Compound; Space group; Theory; Result
YHfSn; #129; DFT-r2SCAN; "states at the Fermi level per eV per atom of its element (Y 4d) 0.50; states at the Fermi level per eV per atom of its element (Hf 5d) 0.94; states at the Fermi level per eV per atom of its element (Sn 5s) 0.007; states at the Fermi level per eV per atom of its element (Sn 5p) 0.16"
Ir₂Ga₁₃; #2; DFT-r2SCAN; "states at the Fermi level per eV per atom of its element (Ir 5d) 0.25; states at the Fermi level per eV per atom of its element (Ga 4s) 0.060; states at the Fermi level per eV per atom of its element (Ga 4p) 0.15"
Pd₂AgBi₂; #71; DFT-r2SCAN; "states at the Fermi level per eV per atom of its element (Pd 4d) 0.26; states at the Fermi level per eV per atom of its element (Ag 4d) 0.054; states at the Fermi level per eV per atom of its element (Bi 6s) 0.048; states at the Fermi level per eV per atom of its element (Bi 6p) 0.57"
La₂ScMg; #99; DFT-r2SCAN; "states at the Fermi level per eV per atom of its element (La 5d) 0.97; states at the Fermi level per eV per atom of its element (La 4f) 0.11; states at the Fermi level per eV per atom of its element (Sc 3d) 1.07"